Calculated properties

## AuPCl₄ [P2₁/c, No. 14]
r2SCAN+rVV10 results
energy offset between the first and second valence bands: 0.00 eV